Calculated properties

Cu2 O4 Se1 [P213], temperature: 300 by Boltzmann equation in PET-MAD, on a structure that the potential relaxed and DFT didn't => fractional contribution of the wave-like channel to κ_ph at T = 300 K from the BTE using a machine-learning potential (MLP) 50.00 %, τ_4ph⁻¹/τ_tot⁻¹ for heat-carrying phonons at T = 300 K (machine-learned potential, Boltzmann equation) 20.0 %, phonon mean free path at 50% cumulative lattice thermal conductivity at 300 K (BTE, machine-learning potential) 10.5 nm, 300 K lattice thermal conductivity (LTC) along a from the Peierls–Boltzmann equation using a machine-learned potential 0.86 W m⁻¹ K⁻¹, lattice contribution to the thermal conductivity along b at 300 K (Boltzmann transport, ML interatomic potential) 0.86 W m⁻¹ K⁻¹, κ_L along c at 300 K (MLIP-BTE) 0.86 W m⁻¹ K⁻¹
Mg1 O8 Sb2 Ti1 [Cmm2], temperature: 300, grain: 20 by Boltzmann equation in PET-MAD, on a structure that the potential relaxed and DFT didn't => fractional contribution of the wave-like channel to κ_ph at T = 300 K from the BTE using a machine-learning potential (MLP) 1.69 %, τ_4ph⁻¹/τ_tot⁻¹ for heat-carrying phonons at T = 300 K (machine-learned potential, Boltzmann equation) 2.9 %, phonon mean free path at 50% cumulative lattice thermal conductivity at 300 K (BTE, machine-learning potential) 71.0 nm, 300 K lattice thermal conductivity (LTC) along a from the Peierls–Boltzmann equation using a machine-learned potential 14.37 W m⁻¹ K⁻¹, lattice contribution to the thermal conductivity along b at 300 K (Boltzmann transport, ML interatomic potential) 22.65 W m⁻¹ K⁻¹, κ_L along c at 300 K (MLIP-BTE) 20.76 W m⁻¹ K⁻¹